Simulation summary

Task: estimate the r2SCAN result for Cr₂Ta (No. 227).
Answer: unit cell volume 327.6 Å³ and number of atoms in the cell 24

Q: What does HSE06 give for delafossite CuYO₂ (No. 166)?
A: The volume of the unit cell (hexagonal axes, 12 atoms) is 183.8 Å³.